Simulation summary

Calculations on electrons in BaZn2O3 (Immm) with HSE06+SOC yield a maximum power factor divided by relaxation time at 300 K of 2.3 ×10¹⁰ W/(m K² s), a maximum power factor divided by relaxation time at 600 K of 6.4 ×10¹⁰ W/(m K² s) and a maximum power factor divided by relaxation time at 900 K of 12 ×10¹⁰ W/(m K² s).

With r2SCAN+SOC, we obtain for CB electrons in NbSiAs (P4/nmm) (remark: The undoped crystal's own electrons and holes change the coefficient by 10 μV/K or more up to 10²¹ per cm³ at 300 K, up to 10²¹ at 600 K and up to 10²¹ at 900 K, and the second set's often at heavier doping and lower temperature too. Those values, of which some even have their sign reversed, hang on the overlap, and on giving electrons and holes the same relaxation time. r2SCAN can close a real gap. HSE06 gives these bands no gap) a maximum power factor divided by relaxation time at 300 K of 9.5 ×10¹⁰ W/(m K² s), a maximum power factor divided by relaxation time at 600 K of 11 ×10¹⁰ W/(m K² s) and a maximum power factor divided by relaxation time at 900 K of 11 ×10¹⁰ W/(m K² s).

Calculations on holes in Y₃TaO₇ (yttrium tantalum oxide) (P-1) with r2SCAN+SOC yield a maximum power factor divided by relaxation time at 300 K of 9.4 ×10¹⁰ W/(m K² s), a maximum power factor divided by relaxation time at 600 K of 13 ×10¹⁰ W/(m K² s) and a maximum power factor divided by relaxation time at 900 K of 15 ×10¹⁰ W/(m K² s).

With r2SCAN+SOC, we obtain for holes in Ga₂TiO₅ (gallium titanium oxide) (P2₁) a maximum power factor divided by relaxation time at 300 K of 5.4 ×10¹⁰ W/(m K² s) and a maximum power factor divided by relaxation time at 600 K of 12 ×10¹⁰ W/(m K² s).

With HSE06+SOC, we obtain for holes in MgCrO4 (Cmcm) a maximum power factor divided by relaxation time at 300 K of 11 ×10¹⁰ W/(m K² s), a maximum power factor divided by relaxation time at 600 K of 30 ×10¹⁰ W/(m K² s) and a maximum power factor divided by relaxation time at 900 K of 42 ×10¹⁰ W/(m K² s).

With r2SCAN+SOC, we obtain for CB electrons in Mg₃HfTi₂N₆ (magnesium hafnium titanium nitride) (C2/m) (remark: The undoped crystal's own electrons and holes change the coefficient by 10 μV/K or more up to 10¹⁸ per cm³ at 900 K, and the second set's often at heavier doping and lower temperature too. Those values hang on the gap, and on giving electrons and holes the same relaxation time. r2SCAN usually makes a gap too narrow. HSE06 gives these bands a gap of 1.49 eV) a maximum power factor divided by relaxation time at 300 K of 12 ×10¹⁰ W/(m K² s), a maximum power factor divided by relaxation time at 600 K of 33 ×10¹⁰ W/(m K² s) and a maximum power factor divided by relaxation time at 900 K of 55 ×10¹⁰ W/(m K² s).

With HSE06+SOC, we obtain for CB electrons in Sn₂O₃ (tin oxide) (C2/m) a maximum power factor divided by relaxation time at 300 K with a Seebeck coefficient magnitude of at least 100 μV/K of 4.9 ×10¹⁰ W/(m K² s), a maximum power factor divided by relaxation time at 600 K with a Seebeck coefficient magnitude of at least 100 μV/K of 13 ×10¹⁰ W/(m K² s) and a maximum power factor divided by relaxation time at 900 K with a Seebeck coefficient magnitude of at least 100 μV/K of 46 ×10¹⁰ W/(m K² s).

Calculations on CB electrons in YScO₃ (yttrium scandium oxide) (P6₃/mmc) with r2SCAN+SOC yield a maximum power factor divided by relaxation time at 300 K of 19 ×10¹⁰ W/(m K² s), a maximum power factor divided by relaxation time at 600 K of 38 ×10¹⁰ W/(m K² s) and a maximum power factor divided by relaxation time at 900 K of 56 ×10¹⁰ W/(m K² s).

Calculations on CB electrons in CoPSe (Pbca) with r2SCAN+SOC (remark: The undoped crystal's own electrons and holes change the coefficient by 10 μV/K or more up to 10¹⁹ per cm³ at 900 K, and the second set's often at heavier doping and lower temperature too. Those values hang on the gap, and on giving electrons and holes the same relaxation time. r2SCAN usually makes a gap too narrow) yield a maximum power factor divided by relaxation time at 300 K of 16 ×10¹⁰ W/(m K² s), a maximum power factor divided by relaxation time at 600 K of 48 ×10¹⁰ W/(m K² s) and a maximum power factor divided by relaxation time at 900 K of 71 ×10¹⁰ W/(m K² s).

With r2SCAN+SOC, we obtain for holes in TeF₄ (P2₁2₁2₁) a maximum power factor divided by relaxation time at 300 K of 13 ×10¹⁰ W/(m K² s), a maximum power factor divided by relaxation time at 600 K of 28 ×10¹⁰ W/(m K² s) and a maximum power factor divided by relaxation time at 900 K of 37 ×10¹⁰ W/(m K² s).

With HSE06+SOC, we obtain for CB electrons in ordered CdTe₀.₅Se₀.₅ (P3m1) a maximum power factor divided by relaxation time at 300 K of 1.3 ×10¹⁰ W/(m K² s), a maximum power factor divided by relaxation time at 600 K of 3.6 ×10¹⁰ W/(m K² s) and a maximum power factor divided by relaxation time at 900 K of 6.5 ×10¹⁰ W/(m K² s).

With r2SCAN+SOC, we obtain for holes in Ba₃P₃N₇ (P2/c) a maximum power factor divided by relaxation time at 300 K of 14 ×10¹⁰ W/(m K² s), a maximum power factor divided by relaxation time at 600 K of 24 ×10¹⁰ W/(m K² s) and a maximum power factor divided by relaxation time at 900 K of 27 ×10¹⁰ W/(m K² s).

With r2SCAN+SOC, we obtain for holes in ordered CuIn₀.₅Al₀.₅SeS (C2) (remark: The undoped crystal's own electrons and holes change the coefficient by 10 μV/K or more up to 10¹⁸ per cm³ at 900 K, and the second set's often at heavier doping and lower temperature too. Those values hang on the gap, and on giving electrons and holes the same relaxation time. r2SCAN usually makes a gap too narrow. HSE06 gives these bands a gap of 1.71 eV) a maximum power factor divided by relaxation time at 300 K of 19 ×10¹⁰ W/(m K² s), a maximum power factor divided by relaxation time at 600 K of 45 ×10¹⁰ W/(m K² s) and a maximum power factor divided by relaxation time at 900 K of 58 ×10¹⁰ W/(m K² s).

Calculations on CB electrons in TlCdCl₃ (thallium cadmium chloride) (Pnma) with r2SCAN+SOC yield a maximum power factor divided by relaxation time at 300 K of 8.2 ×10¹⁰ W/(m K² s), a maximum power factor divided by relaxation time at 600 K of 16 ×10¹⁰ W/(m K² s) and a maximum power factor divided by relaxation time at 900 K of 24 ×10¹⁰ W/(m K² s).

Calculations on CB electrons in double perovskite Cs₂NaHoCl₆ with HSE06 yield a maximum power factor divided by relaxation time at 300 K of 16 ×10¹⁰ W/(m K² s), a maximum power factor divided by relaxation time at 600 K of 37 ×10¹⁰ W/(m K² s) and a maximum power factor divided by relaxation time at 900 K of 47 ×10¹⁰ W/(m K² s).

Calculations on holes in α-AlAsO₄ with HSE06+SOC (remark: The holes are so heavy that they may hop rather than move in bands, which the calculation assumes) yield a maximum power factor divided by relaxation time at 300 K of 11 ×10¹⁰ W/(m K² s) and a maximum power factor divided by relaxation time at 600 K of 13 ×10¹⁰ W/(m K² s).

Calculations on CB electrons in LaCuW₂O₈ (lanthanum copper tungsten oxide) (P-1) with HSE06+SOC yield a maximum power factor divided by relaxation time at 300 K of 9.6 ×10¹⁰ W/(m K² s), a maximum power factor divided by relaxation time at 600 K of 19 ×10¹⁰ W/(m K² s) and a maximum power factor divided by relaxation time at 900 K of 23 ×10¹⁰ W/(m K² s).

With r2SCAN+SOC, we obtain for holes in Bi₃GaO₆ (bismuth gallium oxide) (Cmc2₁) a maximum power factor divided by relaxation time at 300 K of 13 ×10¹⁰ W/(m K² s), a maximum power factor divided by relaxation time at 600 K of 22 ×10¹⁰ W/(m K² s) and a maximum power factor divided by relaxation time at 900 K of 24 ×10¹⁰ W/(m K² s).

Calculations on holes in NaZnSiO3(OH) (P212121) with HSE06+SOC yield a maximum power factor divided by relaxation time at 300 K of 16 ×10¹⁰ W/(m K² s) and a maximum power factor divided by relaxation time at 600 K of 24 ×10¹⁰ W/(m K² s).

Calculations on holes in Sr8Sb4OF2 (I4/mmm) with r2SCAN+SOC yield a maximum power factor divided by relaxation time at 300 K with a Seebeck coefficient magnitude of at least 100 μV/K of 3.2 ×10¹⁰ W/(m K² s), a maximum power factor divided by relaxation time at 600 K with a Seebeck coefficient magnitude of at least 100 μV/K of 9.2 ×10¹⁰ W/(m K² s) and a maximum power factor divided by relaxation time at 900 K with a Seebeck coefficient magnitude of at least 100 μV/K of 20 ×10¹⁰ W/(m K² s).

Calculations on holes in Ag₂MgTiSe₄ (silver magnesium titanium selenide) (I-4) with r2SCAN+SOC (remark: The undoped crystal's own electrons and holes change the coefficient by 10 μV/K or more up to 10¹⁸ per cm³ at 900 K, and the second set's often at heavier doping and lower temperature too. Those values hang on the gap, and on giving electrons and holes the same relaxation time. r2SCAN usually makes a gap too narrow. HSE06 gives these bands a gap of 2.02 eV) yield a maximum power factor divided by relaxation time at 300 K of 15 ×10¹⁰ W/(m K² s), a maximum power factor divided by relaxation time at 600 K of 29 ×10¹⁰ W/(m K² s) and a maximum power factor divided by relaxation time at 900 K of 36 ×10¹⁰ W/(m K² s).

Calculations on CB electrons in SrCu₂O₄ (strontium copper oxide) (I4₁/a) with r2SCAN+SOC (remark: The undoped crystal's own electrons and holes change the coefficient by 10 μV/K or more up to 10¹⁸ per cm³ at 600 K and up to 10¹⁹ at 900 K, and the second set's often at heavier doping and lower temperature too. Those values hang on the gap, and on giving electrons and holes the same relaxation time. r2SCAN usually makes a gap too narrow. HSE06 gives these bands a gap of 2.30 eV; The electrons are so heavy that they may hop rather than move in bands, which the calculation assumes) yield a maximum power factor divided by relaxation time at 300 K of 8.7 ×10¹⁰ W/(m K² s), a maximum power factor divided by relaxation time at 600 K of 14 ×10¹⁰ W/(m K² s) and a maximum power factor divided by relaxation time at 900 K of 16 ×10¹⁰ W/(m K² s).

With HSE06+SOC, we obtain for CB electrons in ordered CdSnSb₁.₅As₀.₅ (C2) a maximum power factor divided by relaxation time at 300 K with a Seebeck coefficient magnitude of at least 100 μV/K of 0.40 ×10¹⁰ W/(m K² s).

With HSE06+SOC, we obtain for holes in ordered CuInTe₁.₅S₀.₅ (C2) a maximum power factor divided by relaxation time at 300 K of 5.5 ×10¹⁰ W/(m K² s), a maximum power factor divided by relaxation time at 600 K of 20 ×10¹⁰ W/(m K² s) and a maximum power factor divided by relaxation time at 900 K of 39 ×10¹⁰ W/(m K² s).